MoPO4F (C2/m) (for T = 300 K) was studied in r2SCAN+U, where its median free path (heat carriers) equals 14 nm, its median speed (heat carriers) equals 3.0 km/s and its median lifetime (heat carriers) equals 4.1 ps.
CaSn2Te3 (Immm) (at 300 K) was studied in r2SCAN+rVV10, where its median free path (heat carriers) equals 4.7 nm, its median speed (heat carriers) equals 1.5 km/s and its median lifetime (heat carriers) equals 2.7 ps.
Within r²SCAN, Y4MnOSe6 (P63mc) (at 300 K) is found to have a median free path (heat carriers) of 4.5 nm, a median speed (heat carriers) of 2.1 km/s and a median lifetime (heat carriers) of 1.6 ps.
Mn4Be3Si3O12Se (P-43n) (for T = 300 K) was studied in r2SCAN+U, where its median free path (heat carriers) equals 170 nm, its median speed (heat carriers) equals 3.2 km/s and its median lifetime (heat carriers) equals 36 ps.
Pt2FeO6 (P-31m) (for T = 300 K) was studied in r²SCAN, where its median free path (heat carriers) equals 26 nm, its median speed (heat carriers) equals 2.5 km/s and its median lifetime (heat carriers) equals 10 ps.
Ga2CuAsS2 (I-4m2) (for T = 300 K) was studied in r²SCAN, where its median free path (heat carriers) equals 150 nm, its median speed (heat carriers) equals 2.6 km/s and its median lifetime (heat carriers) equals 50 ps.
Ni8GeSi7 (P-1) (at 300 K) was studied in r²SCAN, where its median free path (heat carriers) equals 43 nm, its median speed (heat carriers) equals 3.8 km/s and its median lifetime (heat carriers) equals 10 ps.
PtLaO3 (Pbcm) (for T = 600 K) was studied in r²SCAN, where its median free path (heat carriers) equals 15 nm, its median speed (heat carriers) equals 2.2 km/s and its median lifetime (heat carriers) equals 5.9 ps.
Within r²SCAN, YLiF4 (I4_1/a) (for T = 300 K) is found to have a median free path (heat carriers) of 30 nm, a median speed (heat carriers) of 2.8 km/s and a median lifetime (heat carriers) of 9.2 ps.
Within r2SCAN+rVV10, Ba4SrTe5 (R-3m) (at 600 K) is found to have a median free path (heat carriers) of 13 nm, a median speed (heat carriers) of 1.6 km/s and a median lifetime (heat carriers) of 7.2 ps.
Within r2SCAN+U, CrAlSbO6 (P4_2nm) (for T = 600 K) is found to have a median free path (heat carriers) of 20 nm, a median speed (heat carriers) of 4.2 km/s and a median lifetime (heat carriers) of 4.2 ps.
Within r²SCAN, RuDySr2O6 (P2_1/c) (for T = 300 K) is found to have a median free path (heat carriers) of 25 nm, a median speed (heat carriers) of 2.8 km/s and a median lifetime (heat carriers) of 8.1 ps.
ordered LiTa0.5Nb0.5O2 (P-6m2) (for T = 300 K) was studied in r²SCAN, where its median free path (heat carriers) equals 25 nm, its median speed (heat carriers) equals 3.9 km/s and its median lifetime (heat carriers) equals 6.0 ps.
Within r2SCAN+rVV10, SnPbTe2 (R-3m) (for T = 300 K) is found to have a median free path (heat carriers) of 3.0 nm, a median speed (heat carriers) of 1.5 km/s and a median lifetime (heat carriers) of 2.2 ps.
Within r²SCAN, Lu6IrO12 (R-3) (at 300 K) is found to have a median free path (heat carriers) of 45 nm, a median speed (heat carriers) of 2.5 km/s and a median lifetime (heat carriers) of 15 ps.
Within r2SCAN+U, RhNiTeO6 (P4_2nm) (for T = 300 K) is found to have a median free path (heat carriers) of 90 nm, a median speed (heat carriers) of 3.8 km/s and a median lifetime (heat carriers) of 21 ps.
Within r²SCAN, RhVAs (Pnma) (for T = 300 K) is found to have a median free path (heat carriers) of 35 nm, a median speed (heat carriers) of 2.9 km/s and a median lifetime (heat carriers) of 11 ps.
Mn3SbTe3 (P6_3/m) (for T = 300 K) was studied in r2SCAN+rVV10, where its median free path (heat carriers) equals 17 nm, its median speed (heat carriers) equals 1.4 km/s and its median lifetime (heat carriers) equals 12 ps.
Within r2SCAN+rVV10, Tl2PtCl6 (Fm-3m) (at 300 K) is found to have a median free path (heat carriers) of 8.5 nm, a median speed (heat carriers) of 1.3 km/s and a median lifetime (heat carriers) of 5.7 ps.
BaZnOS (Cmcm) (at 600 K) was studied in r²SCAN, where its median free path (heat carriers) equals 12 nm, its median speed (heat carriers) equals 2.4 km/s and its median lifetime (heat carriers) equals 4.8 ps.
Within r2SCAN+U, Co2LiO4 (P2/m) (for T = 600 K) is found to have a median free path (heat carriers) of 6.0 nm, a median speed (heat carriers) of 4.8 km/s and a median lifetime (heat carriers) of 1.3 ps.
Within r²SCAN, ordered Ba1.5Ca0.5Sn (Ibam) (for T = 300 K) is found to have a median free path (heat carriers) of 18 nm, a median speed (heat carriers) of 1.6 km/s and a median lifetime (heat carriers) of 11 ps.
Within r2SCAN+rVV10, Ca3TeS2 (P-3m1) (for T = 600 K) is found to have a median free path (heat carriers) of 11 nm, a median speed (heat carriers) of 2.4 km/s and a median lifetime (heat carriers) of 4.7 ps.
anti-CdI2-type Ti2O (for T = 300 K) was studied in r²SCAN, where its median free path (heat carriers) equals 47 nm, its median speed (heat carriers) equals 4.1 km/s and its median lifetime (heat carriers) equals 10 ps.